Simulation summary

trigonal K$_{3}$Ag$_{2}$SnCl$_{9}$ (P$\bar{3}$m1, trigonal) | r²SCAN+rVV10 | onset of interband transitions 1.24 eV | fraction of incident sunlight absorbed by an opaque specimen 87 % | daylight transmittance of a 10 nm film 85 % | hyperbolic bandwidth 0.00 eV | mean ε2 over 800–2500 nm (interband only, no Drude term) 0.95